Formula, Symmetry, Case, Theory, Remark, Result
FeIr2, P-3m1, -, r2SCAN meta-GGA, -, reflectance at 450 nm 65 %; reflectance at 550 nm 68 %; reflectance at 633 nm 73 %; reflectance at 650 nm 74 %
Na3MnF6, P2_1/c, -, r²SCAN+U, -, formation energy relative to the convex hull 0.0 meV atom⁻¹; density ρ 3.19 g/cm³
InRhPuO6, P-31c, -, r2SCAN meta-GGA, -, calculated smallest direct gap 0.58 eV
BaPtO3, P6_3cm, -, r2SCAN meta-GGA, -, density ρ 8.15 g/cm³; decomposition energy ΔEd (compound minus competing phases) -73 meV atom⁻¹; atomization energy per atom 4.99 eV/atom
amorphous Si4O5N2, -, "F on N's site, mean over sites", HSE06 hybrid DFT, this method missed its lab check in oxides; a learned potential made the glass; HSE06 spreads holes too much in silica; only 3 of 6 sites gave a value, "ε_vert(-1→0) − E_VBM 2.46 eV; vertical charge transition level below the CBM, charge -1 to 0 3.09 eV"
BaBi, C2/m, -, r²SCAN+rVV10, -, EFG Vzz (Ba) 6.03 ×10²¹ V/m²; quadrupole asymmetry parameter for barium 0.17; magnitude of the Ba quadrupole coupling constant 34.4 MHz; position of the highest-frequency peak in the barium NQR spectrum 17.3 MHz; EFG Vzz (Bi) 100 ×10²¹ V/m²; quadrupole asymmetry parameter for bismuth 0.04
CsRbK2Na4Se4, I4mm, -, optB88-vdW, -, electron effective mass m* 0.24 m_e
Sr2BiV3O11, P-1, interstitial H, r²SCAN with HSE06 band edges, -, (0/+) level relative to the valence band maximum 2.81 eV; donor ionization energy (0/+) 1.24 eV; acceptor ionization energy (−/0) 3.82 eV; (−/0) level's depth below the conduction band minimum 0.22 eV
NH4In(HPO3)2, P6_3mc, -, r²SCAN+rVV10 and r²SCAN, -, Tr(ε∞)/3 2.57
Cr2TiTaN4, Cm, -, DFT (PBEsol), -, E_form -1.01 eV/atom
amorphous Ge21S61Te18, -, -, r²SCAN+rVV10, a learned potential made the glass; this method failed its lab check; its conductivities tend to be low, vibrational thermal conductivity at 100 K in the Allen–Feldman model 0.129 W m⁻¹ K⁻¹; vibrational thermal conductivity at 150 K in the Allen–Feldman model 0.142 W m⁻¹ K⁻¹; vibrational thermal conductivity at 200 K in the Allen–Feldman model 0.148 W m⁻¹ K⁻¹; vibrational thermal conductivity at 250 K in the Allen–Feldman model 0.152 W m⁻¹ K⁻¹; vibrational thermal conductivity at 400 K in the Allen–Feldman model 0.156 W m⁻¹ K⁻¹; vibrational thermal conductivity at 500 K in the Allen–Feldman model 0.158 W m⁻¹ K⁻¹
amorphous Si73H19C8 at 1.978 g/cm³, -, -, r²SCAN with HSE06's shift, a learned potential made the glass; this method failed a lab check: refractive index, refractive index (633 nm) 3.689